Calculated properties

Compound, Symmetry, System, Theory, Remark, Result
CsYP2Se7, C2, -, r2SCAN+rVV10, -, electric field gradient V_zz at Cs 4.59 ×10²¹ V/m²; η of the EFG at Cs 0.80; magnitude of C_Q(Cs) 0.381 MHz; highest nuclear quadrupole resonance frequency of cesium 0.076 MHz; electric field gradient V_zz at Y 2.19 ×10²¹ V/m²; η of the EFG at Y 0.61
MgTi4(PO4)6, R-3, -, HSE06, -, calculated band gap 4.35 eV
LaH2I, P-3m1, -, r2SCAN+rVV10, -, N_v at room temperature 7.7e+19 per cm³; energy separation between the two highest valence bands 0.42 eV
CdZn2SeTe2, P3m1, -0.75% uniaxial strain along [11-20], HSE06, -, V/N 28.9 Å³/atom
orthorhombic LaScO3, Pnma, -, "full matrix elements in PBEsol, on HSE06's bands", -, μ_n computed using full matrix elements 19 cm²/Vs
LiCaUF8(110), I-4, "top layer F, then Ca, from the bulk band edges", r2SCAN+U, -, valence band maximum below the vacuum level 7.83 eV
NdNiAl, P-62m, -, r²SCAN, -, ε_2^inter(0.5 eV) 75; ε_2^inter(0.75 eV) 53; ε_2^inter(1 eV) 43; ε_2^inter(1.25 eV) 27; ε_2^inter(1.5 eV) 19; ε_2^inter(2 eV) 23
Dy5Ni2Sb, I4/mcm, -, r²SCAN, -, average on-site harmonic force constant for dysprosium 77 N/m; average on-site harmonic force constant for nickel 56 N/m; average on-site harmonic force constant for antimony 90 N/m
Zn4P6ON12, I-43m, "point defect C(N), at the chemical potentials of the host's decomposition phases", r2SCAN with HSE06 band edges, -, formation energy E_f of the defect with charge +1 for a Fermi level at the top of the valence band 1.85 eV; formation energy E_f of the defect with charge 0 for a Fermi level at the top of the valence band 2.41 eV; formation energy E_f of the defect with charge -1 for a Fermi level at the top of the valence band 4.88 eV
BaGe7P12, R-3, at 600 K, r²SCAN, -, lattice thermal conductivity 1.8 W/m·K; isotope-pure lattice thermal conductivity (LTC) 1.8 W/m·K; polycrystalline lattice thermal conductivity (100 nm grain size) 1.4 W/m·K; lattice thermal diffusivity 1.0 mm²/s; isochoric volumetric heat capacity 1.83 MJ/(m³ K); anharmonic phonon line width in % of frequency (heat-capacity-weighted average) 2.3
NaMgFeF6, P321, -, r2SCAN+U, -, nearest-neighbour bond length d(Fe–F) 1.94 angstrom; nearest-neighbour bond length d(Mg–F) 1.98 angstrom; nearest-neighbour bond length d(Na–F) 2.22 angstrom
Cs3BaMg2F9, P-3m1, -, r²SCAN, -, Cs 5p electron count per atom (filled states) 5.9; barycentre of the filled part of the Cs 5p band referenced to the valence band edge E_v -4.57 eV; Ba 5p electron count per atom (filled states) 5.9; barycentre of the filled part of the Ba 5p band referenced to the valence band edge E_v -8.78 eV; F 2p electron count per atom (filled states) 5.8; barycentre of the filled part of the F 2p band referenced to the valence band edge E_v -0.89 eV
TiP(10-10), P6_3/mmc, "top layer P (out of Ti2P), then 2 Ti (out of Ti2P) and 2 P", r²SCAN, -, perpendicular relaxation of the outermost phosphorus atoms away from the slab's central plane -0.13 angstrom
1T-ZrS2, P-3m1, -, optB86b-vdW, -, V/N 22.5 Å³/atom
Sr2CoGaN, P4/mmm, -, r²SCAN, -, unscreened plasma energy of the conduction electrons 2.71 eV; minimum unscreened plasma energy over polarizations 2.28 eV; lowest plasmon energy 10.29 eV; percentage of solar radiation absorbed by an opaque slab 49 %; T_vis of a 10 nm film 40 %; hyperbolic window width 0.00 eV
CaYB, Cmcm, -, r²SCAN, -, electric field gradient V_zz at B -0.73 ×10²¹ V/m²; η of the EFG at B 0.12; magnitude of C_Q(B) 0.720 MHz; highest nuclear quadrupole resonance frequency of boron 0.361 MHz
Y4Pt3Cu, Pmm2, -, r²SCAN, -, wavelength of the reflectance dip 570 nm; dip reflectivity R_dip 41 %
Ag6MgF8, R-3, -, GW (G0W0@r2SCAN), -, quasiparticle weight at the valence band maximum 0.74; quasiparticle residue at the bottom of the conduction band 0.81
Tl2SeBr6, I4/m, -, PBEsol, -, polycrystalline shear modulus in the Voigt-Reuss-Hill approximation 4.98 GPa; VRH Young's modulus 13.71 GPa; C11 32.35 GPa; C12 8.63 GPa; C13 15.05 GPa; C33 26.26 GPa
TlTbTe2, R-3m, hole carriers, r2SCAN with spin–orbit coupling, "The undoped crystal's own electrons and holes change the coefficient by 10 μV/K or more up to 10¹⁸ per cm³ at 900 K, and the second set's often at heavier doping and lower temperature too. Those values hang on the gap, and on giving electrons and holes the same relaxation time. r2SCAN usually makes a gap too narrow. In the DFT code and without spin-orbit coupling, HSE06 gives these bands a gap of 0.94 eV", (PF/τ)_max (300 K) 1.8 ×10¹⁰ W/(m K² s); (PF/τ)_max (600 K) 4.8 ×10¹⁰ W/(m K² s); (PF/τ)_max (900 K) 9.0 ×10¹⁰ W/(m K² s)
Sr3In, Immm, -, r²SCAN, -, calculated band gap 0.00 eV
SrRhCd2, Cmcm, -, "r2SCAN, with independent particles", -, "365 nm k value of the film 2.33; n (film, λ = 365 nm) 1.23"
Ta2Ir5RuAl4, I4/mmm, -, HSE06, -, DOS near E_F (about ±0.4 eV) 0.290 states/eV per atom
HoCuGe, P6_3/mmc, -, r²SCAN, -, N(E_F) 0.27 per eV per atom